Calculated properties

Calculations on trigonal Hf3NbAl2C2 (hafnium niobium aluminum carbide) [No. 156] with Eliashberg theory (on r2SCAN's linear response, with PBEsol's spin-orbit correction) yield a linear specific heat coefficient γ_el (r2SCAN, incl. any SOC correction) of 7.20 mJ/(mol K²), an anisotropic Migdal–Eliashberg critical temperature T_c (r²SCAN, SOC-corrected where applicable) of 0.0 K, an electron-phonon coupling parameter λ_el-ph of 0.26, a superconducting critical temperature T_c (isotropic Migdal–Eliashberg, r2SCAN, with any spin–orbit coupling correction) of 0.0 K, a product λ⟨ω²⟩ of EPC constant and mean square phonon frequency in r2SCAN, with any SOC correction of 281 meV² and an ω_log of 23.6 meV.